SevenNet-0 (machine-learned potential) predicts that BaPbNb2O6 (space group P4/mmm) has a unit-cell volume (10 atoms) of 140.7 Å³.